Task: estimate the r2SCAN result for CrMnNi4 in Amm2 (remark: doubtful: it includes the strain energy of another functional's geometry).
Answer: excess enthalpy over a mechanical mixture of Amm2 CrNi₅ and Amm2 CrMn₅ -109.3 meV atom⁻¹